First-principles data

When S on F's site in SrYF5 (C2/c) (site 4e at 0 0.88 0.25, in the growth that favours it most) is calculated with r2SCAN with HSE06 band edges (remark: further charges may be stable), the formation energy in the +3 charge state with the Fermi level at the valence band maximum is -6.32 eV, the formation energy in the +2 charge state with the Fermi level at the valence band maximum is -3.27 eV, the formation energy in the +1 charge state with the Fermi level at the valence band maximum is -0.68 eV, the formation energy in the 0 charge state with the Fermi level at the valence band maximum is 3.10 eV and the formation energy in the -1 charge state with the Fermi level at the valence band maximum is 7.55 eV.
We ran r2SCAN+rVV10 on rhombohedral RuNbTe (R-3m) and found that its density of states at the Fermi level with spin-orbit coupling is 0.61 per eV per atom.
When a neutral F interstitial in BiGaSe3 (P-1) (30-atom cell, from the pure elements) is calculated with rMS-RPBEl (remark: doubtful: it includes the strain energy of another functional's geometry), the formation enthalpy is -1.74 eV.
When Sc12Ni6In (Im-3) is calculated with r2SCAN, the principal EFG component Vzz at the Sc site is -1.42 ×10²¹ V/m², the EFG asymmetry (Sc) is 0.84, the magnitude of the Sc quadrupole coupling constant is 7.56 MHz, the highest Sc NQR frequency is 1.50 MHz, the principal EFG component Vzz at the Ni site is -7.06 ×10²¹ V/m² and the EFG asymmetry (Ni) is 0.75.
When tetragonal Bi₄Pd₁₅Zr (P4/mmm) is calculated with r2SCAN, the real part of the relative permittivity at 633 nm is -3.6 and the imaginary part of the dielectric function at 633 nm is 34.
When ZnGa2GeN4 (I-42m) is calculated with r2SCAN+rVV10, the volume per atom is 11.3 Å³/atom.
When tetragonal PtMn₂Cr (P4/mmm) is calculated with r2SCAN, the reflectance (λ = 450 nm) is 56 %, the reflectance (λ = 550 nm) is 59 %, the reflectance (λ = 633 nm) is 59 % and the reflectance (λ = 650 nm) is 59 %.
We ran r2SCAN on orthorhombic HgMg₃O₄ (Pmn2₁) (absolute temperature 300 K) and found that its cubic anharmonic force as a percentage of the harmonic force at classical thermal displacements is 21, its percentage contribution of four-phonon processes to the scattering of heat-carrying phonons is 15 and its percentage of κ_lat carried by phonon coherences is 3.
When tetragonal V₂Nb₇O₉ (P4/mmm) (double counting: following, bands: r2scan, kelvin: 600) is calculated with r2SCAN+DMFT at 600 K, paramagnetic, the energy gap from paramagnetic DMFT is 0.0 eV, the long-lived local magnetic moment (DMFT) is 1.71 μ_B and the instantaneous local moment (DFT+DMFT) is 2.3 μ_B.
When orthorhombic AgCoLa (Pmma) is calculated with r2SCAN with spin–orbit coupling, the μ_orb of Co (spins ∥ b) is 0.064 μ_B and the orbital moment of Co for c-axis magnetisation is 0.065 μ_B.
When CrB-type ZrSi (+2% (010) biaxial strain) is calculated with OFR2 (remark: doubtful), the ⟨vF⟩ is 4.143 10⁵ m/s.
When monoclinic AsPO₅ (C2/c) is calculated with r2SCAN, the mean Bader effective charge QB of As is 3.02 e, the mean Bader effective charge QB of P is 3.91 e and the mean Bader effective charge QB of O is -1.39 e.
When tetragonal Ti₂CN (P4/mmm) (absolute temperature 600 K) is calculated with r2SCAN (remark: metallic, and in good metals electrons carry most of the heat; by r2SCAN, their part is 48 W/(m K) at 300 K; the lattice part leaves out scattering by electrons, so may be too high), the a-axis lattice thermal conductivity is 17 W/m·K, the lattice thermal conductivity along the b axis is 17 W/m·K and the c-axis phonon thermal conductivity kph is 17 W/m·K.
When holes in AgCSO3F3 (R-3) is calculated with HSE06 with spin–orbit coupling, the absolute Seebeck coefficient S(T = 300 K) at doping level N = 1e+18 cm⁻³ is 681 μV K⁻¹, the absolute Seebeck coefficient S(T = 300 K) at doping level N = 1e+19 cm⁻³ is 482 μV K⁻¹, the absolute Seebeck coefficient S(T = 300 K) at doping level N = 1e+20 cm⁻³ is 285 μV K⁻¹ and the absolute Seebeck coefficient S(T = 300 K) at doping level N = 1e+21 cm⁻³ is 98 μV K⁻¹.
We ran r2SCAN+rVV10 on orthorhombic SnBaOTe (Pnma) (absolute temperature 600 K) and found that its κph is 0.58 W/m·K, its κL (isotopically pure) is 0.58 W/m·K, its polycrystalline lattice thermal conductivity (100 nm grain size) is 0.53 W/m·K, its lattice contribution to the thermal diffusivity is 0.40 mm²/s, its volumetric heat capacity at constant volume is 1.46 MJ/(m³ K) and its heat-capacity-weighted relative anharmonic linewidth (% of phonon frequency) is 6.6.
We ran r2SCAN on triclinic SrCuC₂O₆ (P-1) and found that its magnetic moment per atom is 0.10 μB/atom.
When tetragonal Zn₃Ca₂S₄Se (I-4m2) is calculated with vdW-DF2, the effective mass of electrons is 0.22 m_0.
When orthorhombic WTiN₃ (Imm2) is calculated with r2SCAN, the density is 8.34 g/cm³, the E_coh is 6.37 eV/atom and the density of states at the Fermi level is 0.26 per eV per atom.
When C3H4N6O4 (Pna21) is calculated with r2SCAN+rVV10, the formation energy from the elements is -0.12 eV/atom.
We ran r2SCAN+rVV10 on monoclinic Sr₃OTe₂ (C2/c) and found that its ratio of bulk modulus to shear modulus is 1.85, its vl is 3.80 km s⁻¹, its transverse sound velocity is 2.13 km s⁻¹, its average sound velocity is 2.37 km s⁻¹, its Debye temperature is 223 K and its κL,min is 0.45 W/m·K.
We ran r2SCAN on BaRh2Cu (R3m) and found that its mean Bader effective charge QB of Ba is 1.27 e, its mean Bader effective charge QB of Rh is -0.56 e and its mean Bader effective charge QB of Cu is -0.15 e.
We ran r2SCAN on orthorhombic CoFe₃Pa₂ (Cmcm) and found that its incompressibility is 132 GPa.
When Ge3SeTe2 (P3m1) is calculated with r2SCAN (remark: doubtful: it includes the strain energy of another functional's geometry), the formation energy from the elements is -0.07 eV/atom.
When BaSi2 (P4332) is calculated with r2SCAN shifted to the HSE06 gap, the zero-frequency electronic refractive index is 4.66, the high-frequency relative permittivity is 21.7, the refractive index at 589 nm is 5.32, the energy at which direct absorption first reaches 1 per micrometre is 0.48 eV, the computed optical absorption onset relative to Eg is 0.11 eV and the energy at which direct absorption first reaches 10 per micrometre is 1.34 eV.
We ran r2SCAN on tetragonal Cu₆Ca₂P₅ (I4/mmm) and found that its volume per atom is 14.9 Å³/atom.
When BaAl2Cl8 (P2/c) is calculated with r2SCAN with spin–orbit coupling, the VB spin splitting is 0.00 meV, the valence-band spin-splitting strength αv is 0.00 eV Å, the spin splitting ΔCB is 0.00 meV and the coefficient α of the linear-in-k spin splitting in the conduction band is 0.00 eV Å.
We ran r2SCAN on CdZnGe2P4 (I-4) and found that its rms vibrational amplitude of phosphorus in the c direction at 298 K is 0.086 Å and its rms displacement of P perpendicular to c at 298 K is 0.085 Å.
We ran HSE06 on monoclinic BaCuSe₂O₆ (P2₁/c) and found that its maximum magnitude of the atomic-sphere moment μ(Cu) is 0.75 μ_B.
When monoclinic InScTeSe (Pc) (2/2 superlattice) is calculated with HSE06, the computed energy band gap is 0.38 eV.
When hexagonal AlB₅N₅Sb (P-6m2) is calculated with HSE06, the computed energy band gap is 0.00 eV.
When monoclinic LuP₃O₉ (Cc) (absolute temperature 300 K) is calculated with r2SCAN, the median velocity of the phonons responsible for heat conduction is 1.9 km s⁻¹.
When orthorhombic AlMgSr (Pnma) is calculated with r2SCAN, the reflectance (λ = 450 nm) is 58 %, the reflectance (λ = 550 nm) is 58 %, the reflectance (λ = 633 nm) is 65 % and the reflectance (λ = 650 nm) is 65 %.